{"formula": "bromellite (BeO)", "case": "B_{Be}-B_{Be} associate", "xc": "r2SCAN", "remark": "the host may rearrange around B_Be–B_Be(-4); B_Be–B_Be(-4) may not be converged", "(2−/4−) thermodynamic transition level above the valence band edge [eV]": 7.06}
{"formula": "cuspidine-type Pr4Ga2O9", "case": "Va_{Ga}, Wyckoff 4e, x = 0.28, y = 0.69, z = 0.87", "xc": "r²SCAN with HSE06 band edges", "remark": "further charges may be stable; 4f levels left out", "(+/0) thermodynamic transition level above the valence band edge [eV]": 1.44, "(+/0) thermodynamic transition level below the conduction band edge [eV]": 3.71, "(0/3−) thermodynamic transition level above the valence band edge [eV]": 2.35, "(0/3−) thermodynamic transition level below the conduction band edge [eV]": 2.81}
{"formula": "Bi2Se2S", "sg": "Pnma", "case": "Se_{Bi}, Wyckoff 4c, x = 0.34, y = 0.25, z = 0.96", "xc": "HSE06", "(+/−) thermodynamic transition level above the valence band edge [eV]": 1.00, "(+/−) thermodynamic transition level below the conduction band edge [eV]": 0.54}
{"formula": "rock-salt CaSe", "sg": "Fm-3m", "case": "La_{Ca}", "xc": "HSE06", "(+/0) thermodynamic transition level above the valence band edge [eV]": 2.92, "(+/0) thermodynamic transition level below the conduction band edge [eV]": 0.05}
{"formula": "beta-Ga2O3", "sg": "C2/m", "case": "Be on Ga's site next to Li on Ga's site", "xc": "HSE06", "remark": "the host may rearrange around Be_Ga–Li_Ga(+1)", "(+/0) thermodynamic transition level above the valence band edge [eV]": 1.14, "(+/0) thermodynamic transition level below the conduction band edge [eV]": 3.05}
{"formula": "Ba3Lu4O9", "sg": "R32", "case": "Zr on Lu's site, site 6c at 0 0 0.28", "xc": "r²SCAN with HSE06 band edges", "remark": "The perfect crystal gains by a distortion that a defect or a carrier set off in another calculation, so it is probably unstable at 0 K, and these numbers are for the undistorted form", "(+/0) thermodynamic transition level above the valence band edge [eV]": 4.21, "(+/0) thermodynamic transition level below the conduction band edge [eV]": 0.49}
{"formula": "Cu3P4S3Br3", "sg": "Pnma", "case": "P vacancy, site 4c at 0.35 0.25 0.56", "xc": "DD-RSH-CAM", "remark": "further charges may be stable", "(0/−) thermodynamic transition level above the valence band edge [eV]": 1.73, "(0/−) thermodynamic transition level below the conduction band edge [eV]": 1.94}
{"formula": "BaTi2O5", "sg": "Pnma", "case": "interstitial O", "xc": "DD-RSH-CAM", "(2+/+) thermodynamic transition level above the valence band edge [eV]": 1.65, "(2+/+) thermodynamic transition level below the conduction band edge [eV]": 4.38, "(+/0) thermodynamic transition level above the valence band edge [eV]": 2.13, "(+/0) thermodynamic transition level below the conduction band edge [eV]": 3.89, "(0/2−) thermodynamic transition level above the valence band edge [eV]": 4.12, "(0/2−) thermodynamic transition level below the conduction band edge [eV]": 1.91}
{"formula": "Ag6SiO4(SeO4)", "sg": "I41/amd", "case": "Al_{Si}", "xc": "r²SCAN with HSE06 band edges", "(0/−) thermodynamic transition level above the valence band edge [eV]": 0.19, "(0/−) thermodynamic transition level below the conduction band edge [eV]": 0.62}
{"formula": "LaSbS2Br2", "sg": "P21/c", "case": "La_{Sb}, Wyckoff 4e, x = 0.23, y = 0.05, z = 0.96", "xc": "r²SCAN+rVV10 with HSE06 band edges", "remark": "further charges may be stable", "(2+/0) thermodynamic transition level above the valence band edge [eV]": 0.87, "(2+/0) thermodynamic transition level below the conduction band edge [eV]": 2.12}
{"formula": "CdSiAsP", "sg": "Cc", "case": "Va_{Si}", "xc": "HSE06", "remark": "further charges may be stable", "(2+/+) thermodynamic transition level above the valence band edge [eV]": 0.54, "(2+/+) thermodynamic transition level below the conduction band edge [eV]": 1.28, "(+/0) thermodynamic transition level above the valence band edge [eV]": 0.65, "(+/0) thermodynamic transition level below the conduction band edge [eV]": 1.17, "(0/2−) thermodynamic transition level above the valence band edge [eV]": 1.31, "(0/2−) thermodynamic transition level below the conduction band edge [eV]": 0.51}
{"formula": "ZnInGaO4", "sg": "R3m", "case": "Cr_{Ga}", "xc": "HSE06", "(2+/+) thermodynamic transition level above the valence band edge [eV]": 0.23, "(2+/+) thermodynamic transition level below the conduction band edge [eV]": 2.80, "(+/0) thermodynamic transition level above the valence band edge [eV]": 1.58, "(+/0) thermodynamic transition level below the conduction band edge [eV]": 1.45}